Ba3Rh4In2 (C2/m) by DFT-r2SCAN -> DOS at the Fermi level 0.54 per eV per atom
Sc3Zr2 (C2/c) by DFT-r2SCAN -> DOS at the Fermi level 1.40 per eV per atom
La2TiIr4Ga3 (P-4m2) by DFT-r2SCAN -> DOS at the Fermi level 0.52 per eV per atom
SrNi2Sn (Pmma) by DFT-r2SCAN -> DOS at the Fermi level 0.78 per eV per atom
YScMg2Pd4 (R-3m) by DFT-r2SCAN -> DOS at the Fermi level 0.51 per eV per atom
Bi3MgZn2O8 (P-1) by DFT-r2SCAN -> DOS at the Fermi level 0.20 per eV per atom
AgGa4Bi (C2/m) by DFT-r2SCAN -> DOS at the Fermi level 0.29 per eV per atom
Sc3GaS2 (Immm) by DFT-r2SCAN -> DOS at the Fermi level 0.19 per eV per atom
Ag2InGa3 (R-3m) by DFT-r2SCAN -> DOS at the Fermi level 0.32 per eV per atom
Ag2ZrSn (P4/mmm) by DFT-r2SCAN -> DOS at the Fermi level 0.38 per eV per atom
Cu3FeS8 (R-3) by DFT-r2SCAN -> DOS at the Fermi level 0.36 per eV per atom
Ni2Sb (P4/nmm) by DFT-r2SCAN -> DOS at the Fermi level 0.68 per eV per atom